Calculated properties

Nd3NbO7 (Pnma, #62) by DFT (r2SCAN) -> upper limit of the phonon spectrum 845 cm-1, average phonon wavenumber 314 cm-1, Debye temperature from the mean lattice vibrational frequency 601 K, largest gap in the vibrational density of states (VDOS) 29 cm-1, zero-point energy (ZPE) 58.3 meV atom⁻¹, specific heat capacity at constant volume cV (T = 298 K) 0.347 kJ/(kg K)
Ba4YMn3O12 (R-3m, #166) by r²SCAN+U (remark: may be too low, without LO-TO splitting) -> upper limit of the phonon spectrum 750 cm-1
CaCN2 (calcium carbodiimide) (R-3m, #166) by DFT (r2SCAN) -> upper limit of the phonon spectrum 2222 cm-1, frequency of the uppermost LO branch as q → 0 2221 cm-1, average phonon wavenumber 550 cm-1, Debye temperature from the mean lattice vibrational frequency 1054 K, largest gap in the vibrational density of states (VDOS) 716 cm-1, zero-point energy (ZPE) 102.2 meV atom⁻¹
SnTe (tin monotelluride) (Pnma, #62) by r²SCAN+rVV10 -> upper limit of the phonon spectrum 150 cm-1, average phonon wavenumber 87 cm-1, Debye temperature from the mean lattice vibrational frequency 167 K, largest gap in the vibrational density of states (VDOS) 13 cm-1, zero-point energy (ZPE) 16.2 meV atom⁻¹, specific heat capacity at constant volume cV (T = 298 K) 0.199 kJ/(kg K); vs measured: SnTe (phase not stated): Debye temperature 141 K (85 to 250 K, from 125Te recoil-free fraction, Debye model, Mössbauer recoil-free fraction)
YNiAl2 (Cmcm, #63) by DFT (r2SCAN) -> upper limit of the phonon spectrum 376 cm-1, average phonon wavenumber 215 cm-1, Debye temperature from the mean lattice vibrational frequency 413 K, largest gap in the vibrational density of states (VDOS) 24 cm-1, zero-point energy (ZPE) 40.1 meV atom⁻¹, specific heat capacity at constant volume cV (T = 298 K) 0.448 kJ/(kg K)
κ-gallia (Pna2_1, #33) by DFT (r2SCAN) -> upper limit of the phonon spectrum 778 cm-1, frequency of the uppermost LO branch as q → 0 778 cm-1, average phonon wavenumber 387 cm-1, Debye temperature from the mean lattice vibrational frequency 743 K, largest gap in the vibrational density of states (VDOS) 0 cm-1, zero-point energy (ZPE) 72.0 meV atom⁻¹; vs measured: Ga2O3 (C2/m): Debye temperature 738 K
LiLa2RuO6 (P21/c) by DFT (r2SCAN) -> upper limit of the phonon spectrum 684 cm-1, average phonon wavenumber 323 cm-1, Debye temperature from the mean lattice vibrational frequency 619 K, largest gap in the vibrational density of states (VDOS) 18 cm-1, zero-point energy (ZPE) 60.0 meV atom⁻¹, specific heat capacity at constant volume cV (T = 298 K) 0.413 kJ/(kg K)
ScMnSi (P-62m, #189) by DFT (r2SCAN) -> upper limit of the phonon spectrum 368 cm-1, average phonon wavenumber 226 cm-1, Debye temperature from the mean lattice vibrational frequency 434 K, largest gap in the vibrational density of states (VDOS) 24 cm-1, zero-point energy (ZPE) 42.1 meV atom⁻¹, specific heat capacity at constant volume cV (T = 298 K) 0.525 kJ/(kg K)
Co2As2O7 (cobalt(II) pyroarsenate) (Cm, #8) by r²SCAN+U -> upper limit of the phonon spectrum 1010 cm-1, frequency of the uppermost LO branch as q → 0 1010 cm-1, average phonon wavenumber 386 cm-1, Debye temperature from the mean lattice vibrational frequency 741 K, largest gap in the vibrational density of states (VDOS) 211 cm-1, zero-point energy (ZPE) 71.8 meV atom⁻¹
Mn5O9F (P1, #1) by r²SCAN+U+rVV10 -> upper limit of the phonon spectrum 681 cm-1, frequency of the uppermost LO branch as q → 0 678 cm-1, average phonon wavenumber 424 cm-1, Debye temperature from the mean lattice vibrational frequency 813 K, largest gap in the vibrational density of states (VDOS) 0 cm-1, zero-point energy (ZPE) 78.8 meV atom⁻¹
SnVO4 (I4_1md, #109) by r²SCAN+U -> upper limit of the phonon spectrum 800 cm-1, average phonon wavenumber 387 cm-1, Debye temperature from the mean lattice vibrational frequency 743 K, largest gap in the vibrational density of states (VDOS) 8 cm-1, zero-point energy (ZPE) 72.1 meV atom⁻¹, specific heat capacity at constant volume cV (T = 298 K) 0.473 kJ/(kg K)